1. CuInTiS₄ (space group Imma, orthorhombic): DFT-r2SCAN bulk modulus 86 GPa
2. low-temperature orthorhombic NaCN (space group Pmmn, orthorhombic): DFT-r2SCAN computed band gap 5.64 eV
3. Sr₂V₃O₉ (space group P2₁/c, monoclinic): r²SCAN+U shifted to the HSE06 gap refractive index at 589 nm (at 10° from a) 2.06, refractive index at 589 nm (along b) 2.07, refractive index at 589 nm (nearly perpendicular to the ab plane) 2.10
4. URu₄B₄ (space group I4₁/acd, tetragonal): DFT-r2SCAN electrons per atom (filled shells, B 2p) 2.3, band centre from the Fermi level (filled shells, B 2p) -4.76 eV
5. La₃TaN₄ (space group Pmn2₁, orthorhombic): DFT-r2SCAN cohesive energy with spin-orbit coupling 6.25 eV/atom
6. Hf3Ti4Bi2 (space group C2/m): DFT-r2SCAN computed band gap with spin-orbit coupling 0.00 eV
7. Pm-3n Mo3Si(110) on F-43m NbFeSb(110): r²SCAN+rVV10 shortest distance across 2.36 Å, interface dipole 0.117 eV
8. TlRu(PO₄)₂ (space group R-3, rhombohedral): DFT-r2SCAN electrons per atom (filled shells, Tl 6s) 2.0, band centre from the valence band top (filled shells, Tl 6s) -2.10 eV, electrons per atom (filled shells, Tl 6p) 0.4, band centre from the valence band top (filled shells, Tl 6p) -2.88 eV, electrons per atom (filled shells, Ru 4d) 5.6, band centre from the valence band top (filled shells, Ru 4d) -4.54 eV